Calculated properties

Task: estimate the r2SCAN+rVV10 result for monoclinic ZnCaRbBr₅ in C2/c.
Answer: valence-band separation Ev1 − Ev2 0.02 eV

Q: What does r2SCAN give for trigonal RhLiCs₂H₆ in P3̄m1?
A: The valence-band separation Ev1 − Ev2 is 0.00 eV.

Task: estimate the r2SCAN result for triclinic MgGe₂O₅ in P1̄.
Answer: valence-band separation Ev1 − Ev2 0.16 eV

Q: What does r2SCAN give for Cd2OS in Cmc21?
A: The valence-band separation Ev1 − Ev2 is 0.00 eV.

Q: What does r2SCAN give for orthorhombic K₅CuO₅C in Aem2?
A: The valence-band separation Ev1 − Ev2 is 0.00 eV.

Task: estimate the r2SCAN+rVV10 result for (AsCl4)(AsF6) in P4/n.
Answer: valence-band separation Ev1 − Ev2 0.00 eV

Q: What does r2SCAN+rVV10 give for monoclinic MgYCsSe₃ in P2₁/m?
A: The valence-band separation Ev1 − Ev2 is 0.03 eV.

Task: estimate the r2SCAN result for tetragonal CuAgLa₂O₂Te₂ in P4̄m2.
Answer: valence-band separation Ev1 − Ev2 0.00 eV

Task: estimate the r2SCAN+rVV10 result for Ba2SrIn2As4 in C2/m.
Answer: valence-band separation Ev1 − Ev2 0.51 eV

Q: What does r2SCAN+rVV10 give for triclinic C₁₄H₁₇IO₃ in P1̄?
A: The valence-band separation Ev1 − Ev2 is 0.01 eV.

Q: What does r2SCAN+rVV10 give for KYS2 in R-3m?
A: The valence-band separation Ev1 − Ev2 is 0.00 eV.

Q: What does r2SCAN give for monoclinic Sr₂Sb₂O₂Se₃ in C2/m?
A: The valence-band separation Ev1 − Ev2 is 1.71 eV.

Task: estimate the r2SCAN+rVV10 result for K2BaCdBiSb in Pmc21.
Answer: valence-band separation Ev1 − Ev2 0.00 eV

Task: estimate the r2SCAN result for orthorhombic Pb₂MgWO₆ (lead magnesium tungstate) in Pnma.
Answer: valence-band separation Ev1 − Ev2 0.24 eV

Task: estimate the r2SCAN result for LiScSe2 in R-3m.
Answer: valence-band separation Ev1 − Ev2 0.00 eV

Task: estimate the r2SCAN+rVV10 result for orthorhombic Na₂FrP in Pmmn.
Answer: valence-band separation Ev1 − Ev2 0.00 eV

Q: What does r2SCAN+rVV10 give for trigonal Sr₂SBr₂ in P3̄m1?
A: The valence-band separation Ev1 − Ev2 is 0.05 eV.

Q: What does r2SCAN+rVV10 give for tetragonal BiCd₂I in I4̄2d?
A: The valence-band separation Ev1 − Ev2 is 0.00 eV.

Task: estimate the r2SCAN result for monoclinic AgSbSe₂F₆ in C2/c.
Answer: valence-band separation Ev1 − Ev2 0.01 eV

Task: estimate the r2SCAN result for Li3SnSiO4(BO3) in P21/m.
Answer: valence-band separation Ev1 − Ev2 0.00 eV

Task: estimate the r2SCAN result for monoclinic Ga₂Bi₂BaO₇ in C2.
Answer: valence-band separation Ev1 − Ev2 0.11 eV

Q: What does r2SCAN+rVV10 give for monoclinic Zn₂KBr₅ in P2₁/m?
A: The valence-band separation Ev1 − Ev2 is 0.02 eV.

Task: estimate the r2SCAN result for orthorhombic VCa₂N₃ in Cmc2₁.
Answer: valence-band separation Ev1 − Ev2 0.05 eV

Q: What does r2SCAN+rVV10 give for AgGeCl3 in R3c?
A: The valence-band separation Ev1 − Ev2 is 0.08 eV.

Q: What does r2SCAN+rVV10 give for rhombohedral Li₂CaC₂O₆ in R3̄?
A: The valence-band separation Ev1 − Ev2 is 0.08 eV.

Q: What does r2SCAN+rVV10 give for monoclinic Au₂SiTe₃ in Cc?
A: The valence-band separation Ev1 − Ev2 is 0.01 eV.

Task: estimate the r2SCAN result for orthorhombic YBO₃ (yttrium borate) in Pnma.
Answer: valence-band separation Ev1 − Ev2 0.26 eV

Task: estimate the r2SCAN+rVV10 result for monoclinic GaTl₃Na₂Br₆ in C2/m.
Answer: valence-band separation Ev1 − Ev2 0.85 eV

Task: estimate the r2SCAN+rVV10 result for monoclinic UCaSr₂S₆ in P2₁/c.
Answer: valence-band separation Ev1 − Ev2 0.00 eV

Task: estimate the r2SCAN result for tetragonal MgSc₂Se₄ (magnesium scandium selenide) in I4̄2d.
Answer: valence-band separation Ev1 − Ev2 0.25 eV

Q: What does r2SCAN give for LiGaSiF6 in P312?
A: The valence-band separation Ev1 − Ev2 is 2.21 eV.

Q: What does r2SCAN give for rhombohedral BiMgTiP₃O₁₂ in R3c?
A: The valence-band separation Ev1 − Ev2 is 0.15 eV.